Simulation summary

| formula | space group | functional | unit cell volume (16 atoms) [Å³] |
|---|---|---|---|
| triclinic PbCdBaSrTe4 | P-1 | SevenNet-l3i5 (machine-learned potential) | 592.5 |